SevenNet-0 (machine-learned potential) run on rhombohedral Cd2SeTe (R3m) finished: unit-cell volume (hexagonal axes) = 397.6 Å³, number of formula units Z = 3
r²SCAN run on orthorhombic CsLuBiF7 (Cmcm) finished: unit-cell volume (40 atoms) = 729.6 Å³
r²SCAN+U run on tetragonal K2ZnSiO4 (I-4) finished: unit-cell volume = 230.2 Å³, number of atoms in the cell = 16
PET-OMat-S (machine-learned potential) run on tetragonal Ga2Al3NAs4 (I-4m2) finished: unit-cell volume = 403.8 Å³, number of formula units Z = 2
r²SCAN run on DyTl4 (Cmmm) finished: unit-cell volume (20 atoms) = 541.8 Å³, volume per atom = 27.09 Å³
r²SCAN run on tetragonal YAuTe2 (P-421m) finished: unit-cell volume = 231.3 Å³, number of formula units Z = 2
r²SCAN run on orthorhombic In3GaP3As (Amm2) finished: unit-cell volume = 399.7 Å³, number of formula units Z = 2
MACE-MPA-0 (machine-learned potential) run on Ga4Al3N4As3 (Cm) (remark: doubtful: it relaxed to a cell whose proportions differ from the given one's by over 8%) finished: unit-cell volume (Z = 2) = 432.4 Å³
r²SCAN+rVV10 run on rhombohedral RbCrSe2 (R3m) finished: unit-cell volume (hexagonal axes, Z = 3) = 293.1 Å³
r²SCAN run on MgCu4In (F-43m) finished: unit-cell volume = 341.2 Å³, number of formula units Z = 4
EAM (force field) run on hexagonal CoFe (P-6m2) finished: unit-cell volume (2 atoms) = 22.52 Å³
HSE06 run on trigonal Co2Sn2Ge (P-3m1) finished: unit-cell volume (Z = 1) = 79.09 Å³